CoNi5 (Cmmm) was studied in PBEsol+DMFT, where its Sommerfeld coefficient γ equals 150.66 mJ/(mol K²).
CaLa2Y2 (R-3m) was studied in r2SCAN, where its convex hull distance ΔE_hull equals 27 meV atom⁻¹, its cohesive energy equals 3.61 eV atom⁻¹, its N(EF) equals 1.22 per eV per atom, its bare Sommerfeld coefficient equals 14.45 mJ/(mol K²) and its density ρ equals 4.42 g cm⁻³.
Within r2SCAN, CaYZn3 (Cmcm) is found to have a convex hull distance ΔE_hull of 30 meV atom⁻¹, a cohesive energy of 2.47 eV atom⁻¹, a N(EF) of 0.75 per eV per atom, a bare Sommerfeld coefficient of 8.80 mJ/(mol K²) and a density ρ of 4.85 g cm⁻³.
Sc2PtCu (Fm-3m) was studied in r2SCAN, where its convex hull distance ΔE_hull equals 0.0 meV atom⁻¹, its cohesive energy equals 5.25 eV atom⁻¹, its N(EF) equals 0.59 per eV per atom, its bare Sommerfeld coefficient equals 5.60 mJ/(mol K²), its density ρ equals 8.36 g cm⁻³ and its DFT+SOC formation energy equals -0.835 eV atom⁻¹.